Simulation summary

Q: What does r2SCAN, for the best-conducting or the mean polarisation give for Al12Be12Li5 (No. 217) (wavelength: 1240, thickness: 10) (remark: above a zero of ε1 at 0.67 eV that is too damped to count)?
A: The first plasmon energy Ep (best-conducting or mean polarisation) is 15.82 eV.

Task: estimate the r2SCAN, for the best-conducting or the mean polarisation result for Ta3TiSr4O12 (No. 229).
Answer: first plasmon energy Ep (best-conducting or mean polarisation) 2.05 eV

Task: estimate the r2SCAN, for the best-conducting or the mean polarisation result for Pt6BaP2 (No. 205) (remark: above a zero of ε1 at 0.96 eV that is too damped to count).
Answer: first plasmon energy Ep (best-conducting or mean polarisation) 23.55 eV

Q: What does PBEsol, for the best-conducting or the mean polarisation give for Hf6Sc8ZnN15 (No. 12) (wavelength: 633, thickness: 10)?
A: The first plasmon energy Ep (best-conducting or mean polarisation) is 1.90 eV.

Task: estimate the r2SCAN, for the best-conducting or the mean polarisation result for TaHfC (No. 62) (remark: above a zero of ε1 at 1.12 eV that is too damped to count).
Answer: first plasmon energy Ep (best-conducting or mean polarisation) 21.36 eV

Task: estimate the PBEsol, for the best-conducting or the mean polarisation result for LuCu (Pm-3m) (wavelength: 555, thickness: 10) (remark: above a zero of ε1 at 2.95 eV that is too damped to count).
Answer: first plasmon energy Ep (best-conducting or mean polarisation) 11.24 eV

Q: What does r2SCAN, for the best-conducting or the mean polarisation give for Al2Ti6C (No. 225) (remark: above a zero of ε1 at 0.15 eV that is too damped to count)?
A: The first plasmon energy Ep (best-conducting or mean polarisation) is 16.43 eV.

Task: estimate the r2SCAN, for the best-conducting or the mean polarisation result for Ti3Ba3O8 (No. 12) (remark: above a zero of ε1 at 0.87 eV that is too damped to count).
Answer: first plasmon energy Ep (best-conducting or mean polarisation) 13.03 eV